DFT (r2SCAN) run on Ag4Au5 [No. 139] finished: energy above hull = 11 meV/atom, cohesive energy = 3.24 eV/atom, states at Fermi level = 0.27 per eV per atom, unenhanced Sommerfeld coefficient = 5.67 mJ/(mol K²), density = 15.03 g/cm³, formation energy with spin-orbit coupling = -0.062 eV/atom
DFT (r2SCAN) run on TiCrAs [No. 62] finished: energy above hull = 48 meV/atom, cohesive energy = 4.34 eV/atom, states at Fermi level = 0.24 per eV per atom, unenhanced Sommerfeld coefficient = 1.71 mJ/(mol K²), density = 6.47 g/cm³
DFT (r2SCAN) run on Ti3Te3S [No. 11] finished: energy above hull = 89 meV/atom, cohesive energy = 4.40 eV/atom, states at Fermi level = 0.44 per eV per atom, unenhanced Sommerfeld coefficient = 7.28 mJ/(mol K²), density = 5.88 g/cm³, formation energy with spin-orbit coupling = -0.992 eV/atom
DFT (r2SCAN) run on Sr4CaAg2 [No. 11] finished: energy above hull = 66 meV/atom, cohesive energy = 2.25 eV/atom, states at Fermi level = 0.86 per eV per atom, unenhanced Sommerfeld coefficient = 14.21 mJ/(mol K²), density = 3.64 g/cm³